CaV4O10 (P-1), temperature: 300 by Boltzmann equation in r2SCAN+U -> mean width of the phonons, as a share of their frequency, in r2SCAN+U at 300 K 1.7 %, share of the lattice thermal conductivity that is tunnelling between modes at 300 K by the Boltzmann equation in r2SCAN+U 10.00 %